{"formula": "Sb3Te", "sg": "#166", "xc": "r²SCAN+rVV10", "first-neighbor distance r(Sb–Sb) [Å]": 3.06, "nearest-neighbour Sb–Te distance [Å]": 3.15}